DFT results

vdW-DF-cx run on MgAgAs-type HfNiSn finished: conventional cell volume (Z = 4) = 222.9 Å³, volume per atom = 18.57 Å³
r²SCAN run on PtZn2Al (space group P6_3/mmc, #194) finished: conventional cell volume = 123.6 Å³, number of formula units Z = 2
r²SCAN run on Pd2P2O7 (space group C2/c, #15) finished: conventional cell volume (Z = 4) = 557.5 Å³
EAM (force field) run on Ta4Au (space group Fmmm, #69) (remark: doubtful: it relaxed to a cell whose proportions differ from the given one's by over 8%) finished: conventional cell volume = 363.8 Å³, number of formula units Z = 4, volume per atom = 18.19 Å³
r2SCAN+rVV10 run on Ba(SH)2 (space group P-1, #2) finished: conventional cell volume (10 atoms) = 228.0 Å³, volume per atom = 22.80 Å³
GGA-PBEsol run on K2CsSbO4 (space group I-4) finished: conventional cell volume (16 atoms) = 354.9 Å³
r2SCAN+D3(BJ) run on 4H-SnS2 (space group P63mc) finished: conventional cell volume (Z = 2) = 137.9 Å³
EAM (force field) run on Ag7Au2 (space group C2/m, #12) finished: conventional cell volume = 305.3 Å³, number of formula units Z = 2